{"compound": "Lu3Ru2Pd", "space_group": "P4/mmm", "method": "DFT-r2SCAN", "cell volume [Å³]": 112.1, "number of atoms in the cell": 6}
{"compound": "SrMn2As2", "space_group": "P-3m1", "method": "MACE-MPA-0 (machine-learned potential)", "unit cell volume (Z = 1) [Å³]": 107.8}
{"compound": "Zr8LiPdAg2", "space_group": "I4/mmm", "method": "PET-OMat-S (machine-learned potential)", "unit-cell volume (Z = 2) [Å³]": 502.6}
{"compound": "C8H21Cl2NOPdS2", "space_group": "P-1", "method": "r2SCAN+rVV10", "cell volume (Z = 2) [Å³]": 704.9, "volume per atom [Å³]": 9.790}
{"compound": "Sr2La2MgIn3", "space_group": "R3m", "method": "DFT-PBEsol", "unit cell volume (hexagonal axes) [Å³]": 742.3, "number of atoms in the cell": 24, "volume per atom [Å³]": 30.93}
{"compound": "Sc3WHf3N8", "space_group": "R-3m", "method": "DFT-PBEsol", "unit cell volume (hexagonal axes, Z = 3) [Å³]": 524.0}
{"compound": "NaInSe2", "space_group": "I41/amd", "method": "r2SCAN+rVV10", "unit cell volume [Å³]": 379.0, "number of atoms in the cell": 16, "volume per atom [Å³]": 23.69}
{"compound": "AuCl", "space_group": "I41/amd", "method": "PET-MAD-S 1.6+D3(BJ) (machine-learned potential)", "volume of the conventional unit cell (Z = 8) [Å³]": 389.2}
{"compound": "Zr2STe3", "space_group": "P-3m1", "method": "rev-vdW-DF2", "volume of the conventional unit cell [Å³]": 337.1, "number of formula units Z": 2}
{"compound": "HfSiO4 (hafnium orthosilicate)", "space_group": "Pmn21", "method": "MACE-MPA-0 (machine-learned potential)", "unit-cell volume [Å³]": 122.6, "number of formula units Z": 2}
{"compound": "Mg2MoO4", "space_group": "Fd-3m", "method": "DFT-r2SCAN", "volume of the unit cell [Å³]": 618.8, "number of atoms in the cell": 56, "volume per atom [Å³]": 11.05}
{"compound": "Li2BaSiTe4", "space_group": "I-42m", "method": "DFT-r2SCAN", "volume of the conventional unit cell [Å³]": 510.4, "number of formula units Z": 2}
{"compound": "B4 magnesium selenide", "method": "LAK", "unit cell volume [Å³]": 106.2, "number of atoms in the cell": 4}
{"compound": "CH2ClI", "space_group": "Pna21", "method": "PET-OMat-S+D3(BJ) (machine-learned potential)", "unit cell volume [Å³]": 772.3, "number of atoms in the cell": 40, "volume per atom [Å³]": 19.31}
{"compound": "Bi2AsS2", "space_group": "C2/m", "method": "DFT-PBEsol", "unit cell volume (20 atoms) [Å³]": 496.7}
{"compound": "LiB2H6", "space_group": "P2", "method": "DFT-PBE", "unit-cell volume (Z = 2) [Å³]": 171.7}
{"compound": "Pd2PtGe3", "space_group": "Pnma", "method": "DFT-r2SCAN", "unit cell volume (24 atoms) [Å³]": 390.0, "volume per atom [Å³]": 16.25}
{"compound": "La2Bi9SnO2Se7", "space_group": "Cm", "method": "r2SCAN+rVV10", "unit cell volume [Å³]": 1213, "number of atoms in the cell": 42, "volume per atom [Å³]": 28.88}
{"compound": "ordered W0.5Mo0.5Se0.25Te1.75", "space_group": "Pm", "method": "rev-vdW-DF2", "unit-cell volume (12 atoms) [Å³]": 298.2, "volume per atom [Å³]": 24.85}
{"compound": "vanadium(IV) oxide(M1)", "method": "DFT-r2SCAN", "volume of the conventional unit cell [Å³]": 116.8, "number of formula units Z": 4}
{"compound": "ZrMoF6", "space_group": "Fm-3m", "method": "DFT-r2SCAN", "volume of the unit cell (Z = 4) [Å³]": 567.4}
{"compound": "LiTl2AlF6", "space_group": "Fm-3m", "method": "SevenNet-l3i5 (machine-learned potential)", "unit-cell volume (Z = 4) [Å³]": 567.8}
{"compound": "ReOs3B2", "space_group": "P3m1", "method": "DFT-r2SCAN", "unit cell volume [Å³]": 69.36, "number of formula units Z": 1, "volume per atom [Å³]": 11.56}
{"compound": "Cr2OBr2", "space_group": "Fddd", "method": "r2SCAN+rVV10", "cell volume V (40 atoms) [Å³]": 773.6}
{"compound": "KHgPdF6", "space_group": "C2", "method": "DFT-r2SCAN", "unit cell volume (18 atoms) [Å³]": 319.5}
{"compound": "EuCrO4", "space_group": "I41/amd", "method": "DFT-r2SCAN", "unit cell volume (Z = 4) [Å³]": 342.1}
{"compound": "antiperovskite Ca3BiN", "space_group": "Pm-3m", "method": "DFT-r2SCAN", "cell volume V (Z = 1) [Å³]": 116.9}
{"compound": "BaYbCu2P2", "space_group": "P-3m1", "method": "DFT-r2SCAN", "cell volume (Z = 1) [Å³]": 121.3, "volume per atom [Å³]": 20.21}
{"compound": "ordered Hf0.2Zr0.4Ti0.4N", "space_group": "R3m", "method": "DFT-PBEsol", "cell volume (hexagonal axes, 30 atoms) [Å³]": 322.0}
{"compound": "NbNF", "space_group": "P4/mmm", "method": "DFT-r2SCAN", "unit cell volume [Å³]": 36.36, "number of formula units Z": 1}
{"compound": "SbSeS5", "space_group": "P1", "method": "r2SCAN+rVV10", "conventional cell volume (Z = 2) [Å³]": 396.2}
{"compound": "Ca2YRh9", "space_group": "R-3m", "method": "DFT-r2SCAN", "unit cell volume (hexagonal axes, 36 atoms) [Å³]": 617.4}